DFT results

Task: estimate the r2SCAN+rVV10 result for amorphous In18Te70Se12 (remark: a learned potential made the glass).
Answer: mass density (ρ) 5.73 g/cm^3

Measurements on U (Cmcm) find a bulk modulus of 100 GPa (orthorhombic).
Task: estimate the r2SCAN meta-GGA result for uranium [Cmcm].
Answer: bulk modulus 161 GPa

Task: estimate the the study of doping limits (r2SCAN+rVV10, against HSE06's band edges) result for MgCdGe2As4 [I-4].
Answer: n-type doping limit below the CBM -0.11 eV, E<sub>F</sub> − E<sub>V</sub> at the p-type doping limit 0.06 eV and larger of the doping-limit offsets E<sub>C</sub> − E<sub>lim</sub>(n) and E<sub>lim</sub>(p) − E<sub>V</sub> 0.06 eV

Task: estimate the HSE06 hybrid DFT result for NaMoAl<sub>2</sub>F<sub>6</sub> [Fm-3m].
Answer: lowest optical-branch frequency at the BZ center (negative for an imaginary mode) -134.7 cm^-1

Task: estimate the r2SCAN meta-GGA result for Sc<sub>2</sub>Pd<sub>2</sub>Si [C2/c].
Answer: shortest Pd–Si bond length 2.50 Å and shortest Sc–Pd bond length 2.75 Å

Task: estimate the r2SCAN meta-GGA result for Co<sub>2</sub>Rh<sub>4</sub>Ir<sub>3</sub> [C2/m].
Answer: per-atom electron population of the occupied Co(3d) states 7.6, barycentre of the filled part of the Co 3d band referenced to the Fermi energy -2.93 eV, per-atom electron population of the occupied Rh(4d) states 8.2, barycentre of the filled part of the Rh 4d band referenced to the Fermi energy -3.17 eV, per-atom electron population of the occupied Ir(5d) states 7.9 and barycentre of the filled part of the Ir 5d band referenced to the Fermi energy -3.64 eV

Q: What does r2SCAN meta-GGA give for the (101) face of hafnium germanate [I4<sub>1</sub>/a] (HfO-terminated, with O beneath, from the bulk band edges)?
A: The E<sub>vac</sub> − E<sub>VBM</sub> is 6.94 eV.

Q: What does r2SCAN+rVV10 give for ordered Rb<sub>1.5</sub>K<sub>0.5</sub>PdAs [Pm]?
A: The Drude plasma frequency is 1.87 eV, the rms band velocity at the Fermi level is 3.60 ×10⁵ m/s, the ρ<sub>0</sub> × λ is 54.3 ×10⁻¹⁶ Ω m², the lowest plasma frequency ω<sub>p</sub> is 0.37 eV, the largest intraband plasma frequency is 3.12 eV and the resistivity × MFP along the best axis is 20.0 ×10⁻¹⁶ Ω m².

Q: What does r2SCAN+D3 give for PrNi<sub>5</sub> [P6/mmm] (remark: 4f moments left out)?
A: The Ni spin moment is 0.49 Bohr magnetons.

Task: estimate the r2SCAN meta-GGA result for LaAsO<sub>3</sub> [P2<sub>1</sub>/c] (at a temperature of 300 K).
Answer: lattice thermal conductivity along the a axis 2.5 W/m·K, LTC along the b-axis 4.0 W/m·K and lattice thermal conductivity along the c axis 4.4 W/m·K

Q: What does r2SCAN meta-GGA give for Ni2ZrGe [P63/mmc]?
A: The shortest Ni–Ge bond length is 2.43 Å and the shortest Ni–Zr bond length is 2.68 Å.

Q: What does HSE06 hybrid DFT give for O in an interstitial site at the interface between Er<sub>3</sub>Si<sub>5</sub>(11-21) and the Si(001) substrate (1.69 x 10^14 cm^-2) (remark: an idealized interface; the same calculation in r2SCAN failed its lab check)?
A: The n-type Schottky barrier Φ<sub>Bn</sub> is 0.46 eV and the hole barrier height is 0.69 eV.